Simulation summary

HISS gives Na2Ga2O2SSe (space group Pm, #6) (biaxially strained by +2% in the (001) plane) a computed E_gap of 4.05 eV.